First-principles data

r2SCAN meta-GGA run on Ba2Pt5P (I4mm) finished: average Bader volume of Ba = 24.4 Å3, average Bader volume of Pt = 23.3 Å3, average Bader volume of P = 13.3 Å3
r²SCAN+rVV10 run on C5H8N2O2 (Pnma) finished: average Bader volume of C = 9.2 Å3, average Bader volume of H = 4.8 Å3, average Bader volume of O = 18.8 Å3, average Bader volume of N = 12.2 Å3
r2SCAN meta-GGA run on stillwellite-type PrGeBO5 (P31) finished: average Bader volume of Pr = 17.0 Å3, average Bader volume of Ge = 7.9 Å3, average Bader volume of B = 1.2 Å3, average Bader volume of O = 13.9 Å3
r²SCAN+rVV10 run on BaIrAuSb2 (P4/nmm) finished: average Bader volume of Ba = 25.0 Å3, average Bader volume of Ir = 24.9 Å3, average Bader volume of Au = 24.8 Å3, average Bader volume of Sb = 23.5 Å3
r2SCAN meta-GGA run on Sc2ZrGa4 (Immm) finished: average Bader volume of Sc = 12.6 Å3, average Bader volume of Zr = 16.6 Å3, average Bader volume of Ga = 22.6 Å3
r2SCAN meta-GGA run on Na4Pa3NbN8 (R-3m) finished: average Bader volume of Na = 8.9 Å3, average Bader volume of Pa = 16.9 Å3, average Bader volume of Nb = 11.1 Å3, average Bader volume of N = 17.0 Å3
r2SCAN meta-GGA run on InGeIrO6 (P-31c) finished: average Bader volume of In = 11.9 Å3, average Bader volume of Ge = 6.1 Å3, average Bader volume of Ir = 11.4 Å3, average Bader volume of O = 11.8 Å3
r²SCAN+rVV10 run on CsLaMgBr6 (P-31c) finished: average Bader volume of Cs = 40.1 Å3, average Bader volume of La = 21.8 Å3, average Bader volume of Mg = 6.0 Å3, average Bader volume of Br = 42.7 Å3
r²SCAN+rVV10 run on Na2NpTe3 (C2/m) finished: average Bader volume of Na = 10.2 Å3, average Bader volume of Np = 22.3 Å3, average Bader volume of Te = 49.3 Å3
r2SCAN meta-GGA run on TmV6Sn6 (P6/mmm) finished: average Bader volume of Tm = 15.8 Å3, average Bader volume of V = 12.9 Å3, average Bader volume of Sn = 24.1 Å3
r²SCAN+U run on Rb7EuFe6O2(PO4)8 (P-1) finished: average Bader volume of Rb = 27.0 Å3, average Bader volume of Eu = 15.5 Å3, average Bader volume of Fe = 8.3 Å3, average Bader volume of P = 2.8 Å3, average Bader volume of O = 16.1 Å3
r2SCAN meta-GGA run on Sr2RhZn4Ga3 (P-4m2) finished: average Bader volume of Sr = 18.7 Å3, average Bader volume of Rh = 23.0 Å3, average Bader volume of Zn = 18.1 Å3, average Bader volume of Ga = 21.4 Å3